Within DFT-PBEsol, Ba₂GaNbO₆ (Fm3̄m, No. 225) (remark: doubtful) is found to have a direction-averaged hole mass m_h (harmonic mean) of 1.278 m₀. Within r2SCAN shifted to the HSE06 gap, La₂Cu₂O₅ (C2/m, No. 12) is found to have a theoretical energy difference ΔE (absorption onset minus band gap) of 0.31 eV, a direct-transition absorption onset at α = 10 × 10⁴ cm⁻¹ of 3.26 eV, an α_direct at λ = 589 nm of 0.00 per μm and an ideal PCE at 0.5 μm absorber thickness (direct transitions only) of 2.2 %. O at the P position in Cu₂P₇ (C2/m, No. 12) (8j site at (0.12, 0.34, 0.17), most favorable growth conditions for the defect) was studied in r2SCAN with HSE06 band edges (remark: further charges may be stable), where its defect formation energy ΔH_D,q (q = -1, E_F = E_V) equals 2.55 eV. CsCd4P3 (P4/mmm) was studied in DFT-HSE06, where its theoretical direct band gap equals 1.20 eV and its bandgap calculated with spin–orbit coupling (SOC) equals 1.19 eV.